Calculated properties

When ZrWAl6 (P4/mmm) is calculated with EAM (force field) (remark: doubtful: it relaxed to a cell whose proportions differ from the given one's by over 8%), the volume of the conventional unit cell is 140.5 Å³ and the number of formula units Z is 1.

When Ti₄SiC₂Sb (P-6m2) is calculated with LDA, the volume of the conventional unit cell is 105.8 Å³ and the number of atoms in the cell is 8.

When Co₆Hf₃B₃Si₂Ge (Fmm2) is calculated with r2SCAN, the volume of the conventional unit cell is 699.8 Å³, the number of formula units Z is 4 and the volume per atom is 11.66 Å³.

We ran PET-OMAD-S (machine-learned potential) on Mg₂SrN₂ (P-3m1) and found that its volume of the conventional unit cell (5 atoms) is 71.22 Å³ and its volume per atom is 14.24 Å³.

When Te (Cmmm) is calculated with PBEsol, the volume of the conventional unit cell is 62.16 Å³ and the number of atoms in the cell is 2.

When BiThSb (P4/nmm) is calculated with r2SCAN, the volume of the conventional unit cell is 187.1 Å³ and the number of formula units Z is 2.

When AlGaBN₃ (P3m1) is calculated with PET-OMAD-S (machine-learned potential), the volume of the conventional unit cell is 55.51 Å³ and the number of atoms in the cell is 6.

When NbO₄SeF (P2₁/c) is calculated with r2SCAN+rVV10, the volume of the conventional unit cell (Z = 4) is 404.3 Å³.

When Mg2AgPd3Zn2 (Fmmm) is calculated with r2SCAN (remark: doubtful: it relaxed to a cell whose proportions differ from the given one's by over 8%), the volume of the conventional unit cell is 483.6 Å³, the number of formula units Z is 4 and the volume per atom is 15.11 Å³.

We ran PBEsol on ZnPd₂V (Cmmm) and found that its volume of the conventional unit cell (8 atoms) is 109.4 Å³.

We ran r2SCAN+D3(BJ) on orthorhombic SiSe2 (Ibam) and found that its volume of the conventional unit cell is 335.5 Å³ and its number of formula units Z is 4.

When SnMgLi₂Te₄ (P2/m) is calculated with HISS, the volume of the conventional unit cell (Z = 1) is 212.1 Å³ and the volume per atom is 26.51 Å³.

When Ge₂C (I4₁/amd) is calculated with GFN1-xTB (tight binding), the volume of the conventional unit cell (12 atoms) is 197.7 Å³.

When Re₃P (I-42m) is calculated with PBEsol, the volume of the conventional unit cell is 440.7 Å³ and the number of formula units Z is 8.

We ran TPSS on B2 RuTi and found that its volume of the conventional unit cell (Z = 1) is 28.70 Å³.

We ran PBEsol on TiWO₄ (Pmc2₁) and found that its volume of the conventional unit cell is 196.5 Å³ and its number of formula units Z is 2.

We ran r2SCAN-L on BaRu2SbP (I4mm) and found that its volume of the conventional unit cell is 225.7 Å³, its number of atoms in the cell is 10 and its volume per atom is 22.57 Å³.

We ran optB88-vdW on NaLuS2 (R-3m) and found that its volume of the conventional unit cell (hexagonal axes, Z = 3) is 259.2 Å³.

We ran PBEsol on RuScBa₂O₆ (Fm-3m) (remark: not the ground state) and found that its volume of the conventional unit cell is 530.7 Å³ and its number of formula units Z is 4.

When ordered K₁.₇₅Na₀.₂₅Sn₂O₃ (R32) is calculated with HSE06, the volume of the conventional unit cell (hexagonal axes, 84 atoms) is 1777 Å³.

When LuLaN₂ (P4/mmm) is calculated with LDA, the volume of the conventional unit cell is 61.48 Å³ and the number of atoms in the cell is 4.

When RuFeCr₂V₁₂ (I4/mmm) is calculated with OFR2, the volume of the conventional unit cell is 400.1 Å³, the number of formula units Z is 2 and the volume per atom is 12.50 Å³.

When In₂CaSb (P4/mmm) is calculated with PBEsol, the volume of the conventional unit cell (Z = 1) is 102.9 Å³.

We ran PET-OMAD-S (machine-learned potential) on AlLiS₂ (I-42d) and found that its volume of the conventional unit cell is 312.5 Å³, its number of atoms in the cell is 16 and its volume per atom is 19.53 Å³.

We ran PBEsol on Be2Zn2TeS3 (Cm) and found that its volume of the conventional unit cell is 296.3 Å³ and its number of atoms in the cell is 16.

We ran mBEEF on hexagonal Y₂O₃ (P-3m1) and found that its volume of the conventional unit cell (5 atoms) is 68.30 Å³.

We ran r2SCAN on CuRb₃Si₄ (Ama2) and found that its volume of the conventional unit cell (32 atoms) is 1015 Å³.

We ran r2SCAN+U+rVV10 on Mn₂Tl₃I₈ (C2/m) and found that its volume of the conventional unit cell is 1081 Å³, its number of atoms in the cell is 26 and its volume per atom is 41.57 Å³.

We ran GFN1-xTB (tight binding) on R8 Si (R-3) and found that its volume of the conventional unit cell (hexagonal axes) is 477.4 Å³ and its number of atoms in the cell is 24.

We ran rVV10 on hexagonal perovskite Ta₄Ba₅O₁₅ and found that its volume of the conventional unit cell is 354.5 Å³, its number of formula units Z is 1 and its volume per atom is 14.77 Å³.

When GaNa₂BO₄ (I-4) is calculated with BLYP, the volume of the conventional unit cell is 180.1 Å³ and the number of formula units Z is 2.

When Au₃Er₁₁ (Pnma) is calculated with r2SCAN, the volume of the conventional unit cell (Z = 4) is 1581 Å³.